formula, space group, system, functional, "phonon-limited resistivity at 300 K along the best direction in r2SCAN, with any correction for spin-orbit coupling [μΩ cm]", "ratio of the highest to the lowest resistivity by direction in r2SCAN, with any correction for spin-orbit coupling", "phonon-limited resistivity at 77 K by Ziman's formula in r2SCAN, with any correction for spin-orbit coupling [μΩ cm]", "rise of the phonon-limited resistivity with temperature at 300 K in r2SCAN, with any correction for spin-orbit coupling [% per K]", "Drude lifetime of the electrons at 300 K in r2SCAN, with any correction for spin-orbit coupling [fs]", "plasma energy in r2SCAN, with any correction for spin-orbit coupling [eV]"
Ti2GaC, R-3m, spin-orbit: if heavy, r2SCAN meta-GGA, 11.73, 3.54, 1.82, 0.413, 19.4, 4.05